Simulation summary

Q: What does r2SCAN give for glassy 59Ta2O5–41Al2O3 (mol%) (remark: a learned potential made the glass)?
A: The static dielectric constant ε_0 is 12.141.

Q: What does r2SCAN+rVV10 shifted to the HSE06 gap give for Mg3MnSe4 in Pmn21?
A: The n_a(589 nm) is 2.22, the refractive index at 589 nm for light polarized along b is 2.22 and the real part of the refractive index for E ∥ c at 589 nm is 2.25.

Q: What does r2SCAN give for Tl3In5Se8 in P422?
A: The average volume per atom is 29 Å^3/atom.

Task: estimate the r2SCAN result for monoclinic Ni4Cu2Si7 in C2/m.
Answer: DOS(E_F) 0.16 per eV per atom